## hexagonal boron nitride, S diffusing interstitially, q = 0
HSE06 results
remark: this method missed its lab check
ΔE_m for migration in the (0 0 1) plane: 0.14 eV

## wurtzite gallium nitride, K diffusing interstitially, q = +1
RPA+ on HSE06's orbitals results
remark: r2SCAN's value in the smaller cell, where this and the later corrections are taken, differs from the larger cell's by 0.29 eV; this method missed its lab check
ΔE_m for migration in the (0 0 1) plane: 0.47 eV

## β-gallium(III) oxide, diffusion of Ga-site Zr via Ga vacancies, q = -2
RPA+ on r2SCAN's orbitals results
remark: r2SCAN's barrier changed by -0.36 eV from the smaller supercell to the larger, so it may not be converged in the cell's size; this method missed its lab check
migration barrier along [0 1 0]: 2.23 eV

## zinc-blende ZnSe, Pt diffusing interstitially, q = 0
RPA+ on HSE06's orbitals results
remark: this method missed its lab check
migration energy barrier for 3D percolation: 0.68 eV

## anatase titanium dioxide, vacancy-mediated O self-diffusion, q = +2
r2SCAN results
remark: not checked against measurements
activation energy for one hop over the second-shortest distance (2.79 Å): 1.37 eV

## θ-aluminum oxide, diffusion of O-site F via O vacancies, q = +3
r2SCAN results
remark: The guest and the vacancy have formal charges of one sign, so they may repel, and be kept together only by the definition
migration barrier along [0 1 0]: 1.90 eV
max. E_TS over solute jumps: 1.90 eV
upper-bound migration barrier for 2D percolation within the (1 0 0) plane: 2.36 eV
upper bound for the barrier height of long-range 3-D migration: 3.47 eV

## rutile tin dioxide, vacancy-mediated O self-diffusion, q = +2
CCSD(T) embedded in RPA+ results
remark: not checked against measurements
activation energy for one hop over the second-shortest distance (2.92 Å): 1.41 eV

## orthorhombic disilicon dinitride oxide, Cu diffusing interstitially, q = +1
HSE06 results
migration barrier along [0 0 1]: 0.25 eV

## 3C-silicon carbide, O diffusing interstitially, q = 0
HSE06 results
remark: r2SCAN's barrier changed by +0.33 eV from the smaller supercell to the larger, so it may not be converged in the cell's size; r2SCAN's value in the smaller cell, where this and the later corrections are taken, differs from the larger cell's by 0.26 eV; this method missed its lab check
migration energy barrier for 3D percolation: 3.13 eV